Simulation summary

* PtGe2Te2Se2 (C2/m): r2SCAN+rVV10 V/N 25.3 Å³ per atom
* ordered CdS0.75Se0.25 (Pc): DFT (r2SCAN) heat of formation -0.78 eV atom⁻¹
* BaFe2Si2 (I4/mmm): DFT (r2SCAN) heat of formation -0.22 eV atom⁻¹
* Mn2PtAl (I-4m2): DFT (r2SCAN) imaginary part of the dielectric constant due to interband transitions at 0.5 eV 40, imaginary part of the dielectric constant due to interband transitions at 0.75 eV 35, imaginary part of the dielectric constant due to interband transitions at 1 eV 32, imaginary part of the dielectric constant due to interband transitions at 1.25 eV 26, imaginary part of the dielectric constant due to interband transitions at 1.5 eV 28, imaginary part of the dielectric constant due to interband transitions at 2 eV 27
* Ta3WMo4 (P4/mmm): DFT (r2SCAN) abs. cross section per particle volume (small sphere in water, 400–700 nm) 12 μm²/μm³, abs. cross section per particle volume (small sphere in water, 700–1350 nm) 4.2 μm²/μm³
* Sr2Cu5F14 (C2/c): r2SCAN+U max. atomic-sphere spin moment m_s 0.80 μ_B, stabilization energy of the best altermagnetic state over the best competing magnetic state -2.0 meV per magnetic atom
* La2CuZn3Al4 (P-4m2): DFT (r2SCAN) elastic constant C11 149 GPa, elastic constant C12 34.2 GPa, elastic constant C13 58.7 GPa, elastic constant C33 126 GPa, elastic constant C44 51.7 GPa, elastic constant C66 48.0 GPa
* CuNi2SbO6 (R3): r2SCAN+U G 90.1 GPa, Young's modulus E 234 GPa, ν 0.30, crystal density 6.44 g/cc, K 191 GPa, universal anisotropy 0.03
* C20H20N2O6 (P-1): r2SCAN+rVV10 N 2p orbital occupancy per atom 3.6, mean energy of the filled nitrogen 2p states measured from the valence band edge -5.14 eV
* CoPtGe4 (R-3m), (11-20) surface, 6.1 Å film: DFT (r2SCAN) electronic density of states near the Fermi level (within about 0.2 eV) 0.564 states/eV per atom
* CaNi2O4 (P2/c): r2SCAN+U ratio of bulk to shear moduli (K/G) 2.38, longitudinal wave velocity 6.79 km/s, sound velocity v_T (shear mode) 3.52 km/s, Debye-averaged speed of sound 3.94 km/s, Debye temperature θ_D 525 K, amorphous limit of the lattice thermal conductivity 1.5 W/m·K
* Mg3TeO6 (R3), for T = 600 K: DFT (r2SCAN) median mean free path (MFP) of heat-conducting phonons 21 nm, median speed of heat-carrying phonons 4.1 km/s, thermal-conductivity-weighted median phonon lifetime 4.5 ps
* CaAg8Al4 (I4/mmm): DFT (r2SCAN) zz component of the Ca electric-field-gradient tensor in its principal axis system 0.36 ×10²¹ V/m², electric field gradient asymmetry η at the calcium nucleus 0.00, modulus of the calcium nuclear quadrupole coupling e²Qq/h 0.357 MHz, Ca NQR frequency ν_NQR (highest line) 0.077 MHz, zz component of the Al electric-field-gradient tensor in its principal axis system -0.73 ×10²¹ V/m², electric field gradient asymmetry η at the aluminum nucleus 0.11
* Nb14WAl (P4/mmm): DFT (r2SCAN) unscreened Drude plasma energy 5.62 eV, first (lowest) plasmon energy 21.22 eV, plasmonic FOM (−Re ε/Im ε) at 633 nm 0.54, solar absorptance of an opaque sample 31 %, fraction of daylight transmitted by a 10-nm-thick film 23 %, hyperbolic bandwidth 0.00 eV
* Hf2AuZn (P4/mmm): DFT (r2SCAN) magnetisation μ_0M 0.19 T, spin polarisation at the Fermi level 8 %
* Ti4Ga5Sn (P4/m), (110) surface, 4.5 Å film: HSEsol calculated band-gap energy 0.00 eV